{"compound": "TaAu3Te4", "space_group": "P-43m, no. 215", "system": "temperature: 600, bands: hse06, carriers: holes, doping: 19", "method": "AMSET without the carriers' screening of phonons (r²SCAN's bands fitted to HSE06's, with spin-orbit coupling)", "AMSET-predicted Seebeck coefficient α at nh = 10¹⁹ cm⁻³ and T = 600 K [uV/K]": 318, "maximum p-type power factor at 600 K from AMSET [μW/(cm K²)]": 23.0, "AMSET best-axis power factor S²σ at optimal hole doping at 600 K [μW/(cm K²)]": 23.0, "p-type power factor anisotropy at 600 K (AMSET, best-axis peak over worst-axis value at the same doping)": 1.0, "ZT_max (p-type, T = 600 K, κph assumed)": 0.87}
{"compound": "ordered AuIn0.5Ga0.5Te2", "space_group": "I222, no. 23", "system": "temperature: 600, bands: hse06, carriers: holes, doping: 19", "method": "AMSET without the carriers' screening of phonons (r²SCAN's bands fitted to HSE06's, with spin-orbit coupling)", "AMSET-predicted Seebeck coefficient α at nh = 10¹⁹ cm⁻³ and T = 600 K [uV/K]": 504, "maximum p-type power factor at 600 K from AMSET [μW/(cm K²)]": 21.5, "AMSET best-axis power factor S²σ at optimal hole doping at 600 K [μW/(cm K²)]": 39.2, "p-type power factor anisotropy at 600 K (AMSET, best-axis peak over worst-axis value at the same doping)": 3.2, "ZT_max (p-type, T = 600 K, κph assumed)": 0.83}
{"compound": "TaCu3Te4", "space_group": "P-43m, no. 215", "system": "temperature: 600, bands: hse06, carriers: holes, doping: 19", "method": "AMSET without the carriers' screening of phonons (r²SCAN's bands fitted to HSE06's, with spin-orbit coupling)", "AMSET-predicted Seebeck coefficient α at nh = 10¹⁹ cm⁻³ and T = 600 K [uV/K]": 365}
{"compound": "CaBiTe4", "space_group": "P-3m1", "system": "temperature: 600, bands: hse06, carriers: holes, doping: 19", "method": "AMSET without the carriers' screening of phonons (r²SCAN's bands fitted to HSE06's, with spin-orbit coupling)", "AMSET-predicted Seebeck coefficient α at nh = 10¹⁹ cm⁻³ and T = 600 K [uV/K]": 357, "maximum p-type power factor at 600 K from AMSET [μW/(cm K²)]": 2.9, "AMSET best-axis power factor S²σ at optimal hole doping at 600 K [μW/(cm K²)]": 4.1, "p-type power factor anisotropy at 600 K (AMSET, best-axis peak over worst-axis value at the same doping)": 11.1, "ZT_max (p-type, T = 600 K, κph assumed)": 0.13}